{"compound": "PdGaF7", "space_group": "C2221", "method": "r2SCAN+rVV10", "calculated band gap [eV]": 1.61}